Computed values

* triclinic Mg5Ca3Si8O24 (space group P1, triclinic): r2SCAN elastic tensor component C45 0.1 GPa, elastic tensor component C46 0.5 GPa, elastic tensor component C56 6.1 GPa
* Nb2VSe4 (space group C2/m): r2SCAN elastic tensor component C46 11.8 GPa
* monoclinic Dy4Te3S4 (space group C2/m, monoclinic): r2SCAN+rVV10 elastic tensor component C11 106 GPa, elastic tensor component C12 39.3 GPa, elastic tensor component C13 38.9 GPa, elastic tensor component C22 92.7 GPa, elastic tensor component C23 37.5 GPa, elastic tensor component C33 98.8 GPa
* Chevrel-phase Mo6YbS8: r2SCAN elastic tensor component C15 6.8 GPa
* monoclinic La4AsTeSe2 (space group P2/m, monoclinic): r2SCAN+rVV10 elastic tensor component C44 57.9 GPa, elastic tensor component C55 57.4 GPa, elastic tensor component C66 39.9 GPa, elastic tensor component C15 -25.6 GPa, elastic tensor component C25 25.6 GPa, elastic tensor component C35 0.8 GPa
* triclinic Pt2SrO4 (space group P-1, triclinic): r2SCAN elastic tensor component C44 53.9 GPa, elastic tensor component C55 54.2 GPa, elastic tensor component C66 63.4 GPa, elastic tensor component C14 15.4 GPa, elastic tensor component C15 -11.1 GPa, elastic tensor component C16 20.6 GPa
* tetragonal GaCd2AgSe4 (space group I-42m, tetragonal): r2SCAN+rVV10 elastic tensor component C11 71.3 GPa, elastic tensor component C12 51.2 GPa, elastic tensor component C13 50.8 GPa, elastic tensor component C33 65.4 GPa, elastic tensor component C44 22.1 GPa, elastic tensor component C66 23.4 GPa
* tetragonal Zn5Ba2Si3 (space group P4mm, tetragonal): r2SCAN elastic tensor component C11 112 GPa, elastic tensor component C12 34.9 GPa, elastic tensor component C13 42.9 GPa, elastic tensor component C33 101 GPa, elastic tensor component C44 55.3 GPa, elastic tensor component C66 41.9 GPa
* monoclinic monostrontium ruthenate (space group Cm, monoclinic): r2SCAN (remark: elastically unstable) elastic tensor component C46 -3.1 GPa
* monoclinic yttrium manganate (space group P21/m, monoclinic): r2SCAN+U elastic tensor component C46 18.1 GPa
* monoclinic WCrO4 (space group P21/c, monoclinic): r2SCAN+U elastic tensor component C11 369 GPa, elastic tensor component C12 191 GPa, elastic tensor component C13 157 GPa, elastic tensor component C22 306 GPa, elastic tensor component C23 185 GPa, elastic tensor component C33 446 GPa
* monoclinic MnAg2F8 (space group C2/m, monoclinic): r2SCAN+U elastic tensor component C44 5.5 GPa, elastic tensor component C55 7.5 GPa, elastic tensor component C66 10.3 GPa, elastic tensor component C15 -10.8 GPa, elastic tensor component C25 -3.9 GPa, elastic tensor component C35 -7.8 GPa